According to r2SCAN+rVV10, Mn2 Pd1 Te6 in P3̄1m has a maximum ρλ over the transport axes of 22.7 ×10⁻¹⁶ Ω m² and a transport spin polarization P_t of 62 %.

According to DFT (r2SCAN), alpha-MnAs has a maximum ρλ over the transport axes of 14.3 ×10⁻¹⁶ Ω m² and a transport spin polarization P_t of 51 %.

At the DFT (r2SCAN) level, La7 Ni1 Rh4 in Cm shows a maximum ρλ over the transport axes of 30.1 ×10⁻¹⁶ Ω m².

According to DFT (r2SCAN), Ga1 La2 Sn2 in C2/m has a maximum ρλ over the transport axes of 133 ×10⁻¹⁶ Ω m².

According to DFT (r2SCAN), TiTaMo in C2/m has a maximum ρλ over the transport axes of 14.1 ×10⁻¹⁶ Ω m².

According to DFT (r2SCAN), Co2 N1 Ni1 Zn1 in P4/mmm has a maximum ρλ over the transport axes of 20.3 ×10⁻¹⁶ Ω m² and a transport spin polarization P_t of 25 %.

According to r2SCAN+rVV10, Bi2 Ca5 Sb2 in Cmce has a maximum ρλ over the transport axes of 644 ×10⁻¹⁶ Ω m².

At the DFT (r2SCAN) level, La3Pd3Zn8 in Immm shows a maximum ρλ over the transport axes of 22.7 ×10⁻¹⁶ Ω m².

According to DFT (r2SCAN), Al1 Co5 in C2/m has a maximum ρλ over the transport axes of 9.81 ×10⁻¹⁶ Ω m² and a transport spin polarization P_t of 67 %.

At the DFT (r2SCAN) level, Au8 Cr1 in I4/mmm shows a maximum ρλ over the transport axes of 13.3 ×10⁻¹⁶ Ω m² and a transport spin polarization P_t of -7 %.

According to DFT (r2SCAN), Ag3 Cr1 O6 in Cmc2₁ has a maximum ρλ over the transport axes of 179 ×10⁻¹⁶ Ω m² and a transport spin polarization P_t of -97 %.

At the DFT (r2SCAN) level, Ir2 Se2 Y7 in Imm2 shows a maximum ρλ over the transport axes of 101 ×10⁻¹⁶ Ω m².

According to DFT (r2SCAN), Zr4Ti3 in P63/m has a maximum ρλ over the transport axes of 30.6 ×10⁻¹⁶ Ω m².

At the DFT (r2SCAN) level, Ga2 Pd3 S2 in R3̄m shows a maximum ρλ over the transport axes of 25.0 ×10⁻¹⁶ Ω m².

According to DFT (r2SCAN), Lu2 S6 Sc3 in C2/m has a maximum ρλ over the transport axes of 19.1 ×10⁻¹⁶ Ω m².

According to DFT (r2SCAN), ordered In₀.₇₅Ga₀.₂₅ in Pmmn has a maximum ρλ over the transport axes of 13.0 ×10⁻¹⁶ Ω m².

According to DFT (r2SCAN), Ag1 Ir1 O4 in P1̄ has a maximum ρλ over the transport axes of 131 ×10⁻¹⁶ Ω m².

At the DFT (r2SCAN) level, Ti2TaZn2 in I4/mmm shows a maximum ρλ over the transport axes of 37.2 ×10⁻¹⁶ Ω m².

According to DFT (r2SCAN), Fe1 Ni5 in C2/m has a maximum ρλ over the transport axes of 8.92 ×10⁻¹⁶ Ω m² and a transport spin polarization P_t of 66 %.

According to r2SCAN+rVV10, AuInSb in P3m1 has a maximum ρλ over the transport axes of 9.12 ×10⁻¹⁶ Ω m².

At the r2SCAN+rVV10 level, Ga3 S1 Te4 Y8 in R3̄m shows a maximum ρλ over the transport axes of 64.6 ×10⁻¹⁶ Ω m².

According to DFT (r2SCAN), Ir2 Pt1 Rh5 in I4/mmm has a maximum ρλ over the transport axes of 5.53 ×10⁻¹⁶ Ω m².

According to DFT (r2SCAN), Ga1 Mn2 Zr3 in P4/mmm has a maximum ρλ over the transport axes of 41.2 ×10⁻¹⁶ Ω m².

At the DFT (r2SCAN) level, Ag4 Ce1 Mg2 in I4/mmm shows a maximum ρλ over the transport axes of 15.0 ×10⁻¹⁶ Ω m².

According to DFT (r2SCAN), Co1 Fe1 Hf1 Sc1 in P4mm has a maximum ρλ over the transport axes of 25.4 ×10⁻¹⁶ Ω m² and a transport spin polarization P_t of 25 %.

At the DFT (r2SCAN) level, Hf2 Pd3 Zn2 in C2/m shows a maximum ρλ over the transport axes of 22.5 ×10⁻¹⁶ Ω m².

At the DFT (r2SCAN) level, Ni1 Pd1 Rh6 in C2/m shows a maximum ρλ over the transport axes of 7.36 ×10⁻¹⁶ Ω m² and a transport spin polarization P_t of -34 %.

According to DFT (r2SCAN), Ba1 Ni1 Sr4 in C2/c has a maximum ρλ over the transport axes of 71.2 ×10⁻¹⁶ Ω m² and a transport spin polarization P_t of -2 %.

At the DFT (r2SCAN) level, Cu3 Mg2 Pt4 in C2/m shows a maximum ρλ over the transport axes of 15.2 ×10⁻¹⁶ Ω m².

According to DFT (r2SCAN), Al1 Ca3 Si3 in C2/m has a maximum ρλ over the transport axes of 91.2 ×10⁻¹⁶ Ω m².

According to DFT (r2SCAN), Ga2 Mg1 Sn2 in P4/mbm has a maximum ρλ over the transport axes of 11.8 ×10⁻¹⁶ Ω m².

At the r2SCAN+rVV10 level, Ag2 Cd1 Cs2 in R3̄m shows a maximum ρλ over the transport axes of 76.9 ×10⁻¹⁶ Ω m² and a transport spin polarization P_t of -1 %.